Simulation summary

When a Mg-on-Sr antisite defect in SrMgB2O5 (P21/c, no. 14) is calculated with HSE06, the (+1/0) donor level above the valence band is 0.65 eV, the donor ionization energy (+1/0) is 5.97 eV, the (0/-2) transition level above the valence band is 5.77 eV and the (0/-2) transition level below the conduction band is 0.86 eV.